1. InSnF3 (Cmcm, no. 63): r2SCAN+rVV10 elastic constant (C11) 97.5 GPa, elastic constant (C12) 5.1 GPa, elastic constant (C13) 19.1 GPa, elastic constant (C22) 30.4 GPa, elastic constant (C23) 2.0 GPa, elastic constant (C33) 31.3 GPa
2. Hf3TiO8 (P-1), interstitial H: HSE06 hybrid DFT zero phonon line (hole capture at charge 0) 3.47 eV, relaxation energy (hole capture at charge 0) 1.12 eV, emission peak if radiative (hole capture at charge 0) 2.35 eV, emission width at 300 K (hole capture at charge 0) 0.70 eV
3. Si0.109Ge0.891 (Fd-3m), random alloy: r2SCAN meta-GGA volume 22.5 Å³ per atom
4. NaCdAs (Pnma, no. 62), Cd vacancy defect: HSE06 hybrid DFT transition level above valence band (0/-1) 0.02 eV, transition level below conduction band (0/-1) 0.22 eV, transition level above valence band (-1/-2) 0.08 eV, transition level below conduction band (-1/-2) 0.16 eV
5. UPtSn (F-43m, no. 216): r2SCAN meta-GGA colour CIELAB (L*) 72, colour CIELAB (a*) 4, colour CIELAB (b*) 8, colour CIELAB (C*) 9
6. Y3Mg3N5 (P6_3/mmc, no. 194): HSE06 hybrid DFT formation energy -1.31 eV per atom
7. Ag6SiO4(SO4) (I4_1/amd, no. 141): r2SCAN meta-GGA mean phonon frequency (Ag) 101 cm-1, mean phonon frequency (Si) 539 cm-1, mean phonon frequency (S) 652 cm-1, mean phonon frequency (O) 470 cm-1
8. CeTi2O5 (P-1, no. 2): r2SCAN+U calculated least direct gap 0.42 eV
9. Mn3Rh (Cmcm, no. 63): r2SCAN meta-GGA net magnetic moment 1.06 μB per atom
10. La7GdO12 (I2_12_12_1, no. 24), at 600 K: r2SCAN meta-GGA lattice thermal conductivity (a) 3.2 W/(m K), lattice thermal conductivity (b) 3.1 W/(m K), lattice thermal conductivity (c) 3.1 W/(m K)
11. Mn4BeAlB4 (Pmma), double counting: fixed, bands: pbesol, kelvin: 600: PBEsol+DMFT at 600 K with a fixed double counting magnetic ions' share of the states at the poorer edge of the gap by DMFT, taken as 0 if there is no gap or a wide band sets it 0.00 %
12. hafnium oxysulfide (HfOS) (P2_13, no. 198), (110) slab: r2SCAN meta-GGA surface energy 1.01 J/m²
13. Sr4GaTaO8 (Cmmm, no. 65), at 300 K: r2SCAN meta-GGA lattice thermal conductivity 3.4 W/(m K), isotopically pure lattice thermal conductivity 3.4 W/(m K), lattice thermal conductivity in 100 nm grains 2.8 W/(m K), lattice thermal diffusivity 1.4 mm²/s, isochoric heat capacity 2.46 MJ/(m³ K), heat capacity weighted anharmonic linewidth percent of frequency 3.7
14. TaZnAl (Amm2): r2SCAN meta-GGA calculated band gap 0.00 eV
15. Nb4Mo3Ir (Pmmm, no. 47): PBEsol+DMFT largest lasting moment of a d shell in the paramagnet 0.095 μB, largest instantaneous moment of a d shell 1.732 μB, mass enhancement of the quasiparticles 1.086
16. LaMg2Au2Sn2 (R-3m, no. 166): r2SCAN meta-GGA reflectance (450 nm) 54 %, reflectance (550 nm) 52 %, reflectance (633 nm) 51 %, reflectance (650 nm) 51 %
17. HfPt5Al (P4/mmm, no. 123): r2SCAN meta-GGA volume 16.1 Å³ per atom
18. Heusler Ru2NbAl, (111) slab, outermost layer half a plane of Ru, subsurface Nb: r2SCAN meta-GGA work function 3.97 eV
19. LaNi3Cu2 (P6/mmm, no. 191), -1.2% biaxial strain in the (0001) plane: HSE06 hybrid DFT volume 14.4 Å³ per atom
20. LaAlO3 (10−10)/W (110) interface: r2SCAN+rVV10 with HSE06 band edges electron barrier 1.49 eV
21. Sc2CuAl (P4/mmm, no. 123): r2SCAN meta-GGA states at the Fermi level per eV per atom of its element (Sc 3d) 0.89, states at the Fermi level per eV per atom of its element (Cu 3d) 0.14, states at the Fermi level per eV per atom of its element (Al 3p) 0.26
22. Ag4Au5Zn (P2/m): r2SCAN meta-GGA density 14.41 g/cm³, mean distance to the nearest neighbour 2.798 Å, lattice constant a 7.148 Å, lattice constant b 2.898 Å, lattice constant c 8.460 Å, β of the conventional cell 103.0 °
23. Rb2NbCl6 (I4/mmm): r2SCAN+rVV10 Neel temperature 7.5 K, mean field temperature 18 K, Curie Weiss temperature -16 K, magnon bandwidth 9.7 meV, fastest magnon speed 7.1 km/s
24. ZnS0.5Te0.5/MgSe on Zn0.625Cd0.375Se(001): HSE06 + SOC electron barrier from the first layer into the second 0.093 eV, hole barrier from the first layer into the second 1.321 eV, calculated first layer's gap 2.123 eV, calculated second layer's gap 3.537 eV